Simulation summary

According to EAM (force field), CsCl-type MgPd has a volume of the conventional unit cell of 35.90 Å³, a number of formula units Z of 1 and a volume per atom of 17.95 Å³. According to SevenNet-l3i5 (machine-learned potential), Sr3BAsO3 (space group P63/mmc) has a volume of the conventional unit cell of 322.0 Å³ and a number of formula units Z of 2. At the HSE06 hybrid DFT level, La₄NiIn₃ (space group Pmm2, #25) shows a volume of the conventional unit cell of 243.1 Å³, a number of atoms in the cell of 8 and a volume per atom of 30.39 Å³. At the DFT (PBEsol) level, AgNiS₂ (space group P6₃/mmc, #194) shows a volume of the conventional unit cell of 135.1 Å³ and a number of atoms in the cell of 8. According to mBEEF, LaRuAsO (space group P4/nmm, #129) has a volume of the conventional unit cell of 144.8 Å³, a number of formula units Z of 2 and a volume per atom of 18.09 Å³. According to r2SCAN meta-GGA, La₄NiSn (space group P2₁/m, #11) has a volume of the conventional unit cell (Z = 2) of 371.9 Å³. According to DFT (PBE), MgAg (space group R-3m) has a volume of the conventional unit cell (hexagonal axes, Z = 3) of 111.0 Å³ and a volume per atom of 18.50 Å³. According to r2SCAN meta-GGA, Ta₃W (space group P2/m, #10) has a volume of the conventional unit cell (Z = 1) of 69.59 Å³ and a volume per atom of 17.40 Å³. At the r²SCAN+rVV10 level, SbSi₂Te₄ (space group C2/m, #12) shows a volume of the conventional unit cell of 403.8 Å³ and a number of atoms in the cell of 14. According to PET-OMAD-S (machine-learned potential), CrAl₅ (space group P6₃22, #182) has a volume of the conventional unit cell of 172.7 Å³ and a number of atoms in the cell of 12. At the LAK level, RuSe2 (space group Pa-3) shows a volume of the conventional unit cell of 224.9 Å³ and a number of atoms in the cell of 12. According to r2SCAN meta-GGA, CaIrSb (space group Pnma, #62) has a volume of the conventional unit cell (12 atoms) of 259.2 Å³.